Computed values

| compound | symmetry | theory | result |
|---|---|---|---|
| Hg7S2Se3Te2 | R3m | r2SCAN meta-GGA | unit-cell volume (hexagonal axes) 1266 Å³; number of atoms in the cell 42 |
| CoLaC | P4_2/mmc | r2SCAN meta-GGA | unit-cell volume (Z = 2) 105.5 Å³; volume per atom 17.58 Å³ |
| CrVO4-type gallium(III) phosphate | - | HSE06 hybrid DFT | unit-cell volume 249.8 Å³; number of formula units Z 4 |
| Hg4SSe2Te | I-42m | PET-MAD-S 1.6+D3(BJ) (machine-learned potential) | unit-cell volume (16 atoms) 474.0 Å³ |
| LaLu2NbO7 | Cmcm | DFT (PBEsol) | unit-cell volume 573.2 Å³; number of formula units Z 4; volume per atom 13.03 Å³ |
| HfZr3NbN5 | I4mm | DFT (PBEsol) | unit-cell volume (Z = 2) 229.2 Å³ |
| ZrCuSiAs | P4/nmm | PET-OMAD-S (machine-learned potential) | unit-cell volume 126.0 Å³; number of formula units Z 2 |
| NiTa6As2 | P-62m | DFT (PBEsol) | unit-cell volume (9 atoms) 145.2 Å³ |
| GeBi2Se2Te2 | R-3m | PET-MAD-S 1.6 (machine-learned potential) | unit-cell volume (hexagonal axes) 600.2 Å³; number of atoms in the cell 21; volume per atom 28.58 Å³ |
| InSb | Cmcm | r2SCAN meta-GGA | unit-cell volume 690.0 Å³; number of atoms in the cell 24; volume per atom 28.75 Å³ |
| SnPb4Te5 | R-3m | SOGGA | unit-cell volume (hexagonal axes, 30 atoms) 971.9 Å³; volume per atom 32.40 Å³ |
| 3R-molybdenum(IV) selenide | - | DFT-LDA | unit-cell volume (hexagonal axes, 9 atoms) 176.1 Å³ |
| C | R-3m | rev-vdW-DF2 | unit-cell volume (hexagonal axes, 12 atoms) 108.2 Å³ |
| Zn2PtPd | I4/mmm | BEEF-vdW | unit-cell volume (Z = 2) 118.6 Å³ |
| PbGe2Si5 | Fmm2 | DFT (PBEsol) | unit-cell volume (Z = 4) 727.0 Å³ |
| monoclinic tungsten diphosphide | - | rMS-RPBEl | unit-cell volume (Z = 4) 175.0 Å³; volume per atom 14.59 Å³ |